DFT results

Crystal; Space group; Theory; Remark; Basal-plane ρe-ph at 300 K [uOhm cm]; Phonon-limited electrical resistivity ρc at 300 K [uOhm cm]; λ; Electron mean free path (EMFP) at 300 K [nm]
SrNiCuAl; R3m, No. 160; r2SCAN meta-GGA; -; 8.709; 45.08; 0.343; 10.37
LiAg; R-3m, No. 166; DFT (PBEsol); -; 4.798; 7.656; 0.282; 16.96
La2CdCuSi2; P-6m2, No. 187; DFT (PBEsol); doubtful; 170.2; 315.8; 1.177; 1.173
SrScRu2Ge2; P4mm; r2SCAN meta-GGA; -; 79.47; 87.66; 0.413; 3.401